{"compound": "vanadium tantalum oxide VTaO4", "space_group": "P-4m2", "method": "PET-OMat-S (machine-learned potential)", "volume of the unit cell [Å³]": 61.98, "number of atoms in the cell": 6}
{"compound": "Ta-Ru-Ir-Co compound TaRuIrCo", "space_group": "Pmmm", "method": "PET-OMat-S (machine-learned potential)", "cell volume V (4 atoms) [Å³]": 56.15, "volume per atom [Å³]": 14.04}
{"compound": "ordered Si0.5Ge0.25Sn0.25", "space_group": "R3m", "method": "SevenNet-l3i5 (machine-learned potential)", "cell volume V (hexagonal axes) [Å³]": 295.1, "number of atoms in the cell": 12}
{"compound": "CuLaSeTe", "space_group": "R-3m", "method": "hybrid DFT (HSE06)", "unit cell volume (hexagonal axes) [Å³]": 663.2, "number of formula units Z": 6}
{"compound": "LiRh2Si", "space_group": "Fm-3m", "method": "rev-vdW-DF2", "unit cell volume (16 atoms) [Å³]": 193.2}
{"compound": "GaAlSb2", "space_group": "Cm", "method": "DFT-PBE", "unit cell volume [Å³]": 479.8, "number of atoms in the cell": 16}
{"compound": "ZrHfS2Se2", "space_group": "P-3m1", "method": "PBE+D3(BJ)", "volume of the conventional unit cell (6 atoms) [Å³]": 137.8, "volume per atom [Å³]": 22.97}
{"compound": "α-lithium antimonide", "method": "DFT (r2SCAN)", "cell volume [Å³]": 157.7, "number of formula units Z": 2}
{"compound": "ordered In0.5Ga0.5P", "space_group": "P3m1", "method": "CHGNet 0.3.0 (machine-learned potential)", "cell volume V (4 atoms) [Å³]": 92.44}
{"compound": "NbTeI3", "space_group": "P2/c", "method": "r²SCAN+D4", "unit cell volume [Å³]": 732.8, "number of atoms in the cell": 20}
{"compound": "scandium indium gallium nitride Sc2In2Ga3N7", "space_group": "Cm", "method": "DFT-PBEsol", "volume of the conventional unit cell (28 atoms) [Å³]": 305.9}
{"compound": "Mg-Ni-Tl compound Mg4NiTl", "space_group": "I422", "method": "hybrid DFT (HSE06)", "cell volume [Å³]": 243.7, "number of atoms in the cell": 12, "volume per atom [Å³]": 20.31}